Simulation summary

## NdBiTeO₆ (P2₁2₁2₁, #19), temperature: 300, mass of: Nd, mass: 247.0
Boltzmann equation in r²SCAN, with Nd's mass set to 247 results
r2SCAN Boltzmann-transport lattice thermal conductivity κ_lat at 300 K, averaged over x, y and z, with the mass of one element artificially changed: 1.90 W m-1 K-1
lattice thermal conductivity along the most conductive direction at 300 K (BTE, r2SCAN, atomic mass of one element changed): 1.97 W m-1 K-1
r2SCAN BTE phonon thermal conductivity κph in the direction of poorest heat conduction at 300 K, with one element assigned a different mass: 1.83 W m-1 K-1
ratio of maximum to minimum directional lattice thermal conductivity at 300 K from the Boltzmann transport equation with r2SCAN and an altered atomic mass for one element: 1.08
κ_lat (avg., isotopically pure, 300 K, r2SCAN-BTE, mass of one element modified): 1.91 W m-1 K-1
mean relative phonon linewidth at 300 K (BTE, r2SCAN, one element's mass changed): 2.48 %

## SrCuZn (P-6m2)
r2SCAN meta-GGA results
mean Bader atomic volume of strontium: 20.6 Å³
mean Bader atomic volume of copper: 25.2 Å³
mean Bader atomic volume of zinc: 25.2 Å³